{"compound": "lanthanum platinum telluride La4Pt3Te", "space_group": "P63/mmc", "method": "r²SCAN", "plasmonic quality −ε1/ε2 at 633 nm": 0.84, "sunlight absorbed by an opaque piece [%]": 49, "daylight through a 10 nm film [%]": 62, "width of hyperbolic range [eV]": 0.00, "mean interband ε2 from 800 to 2500 nm": 36}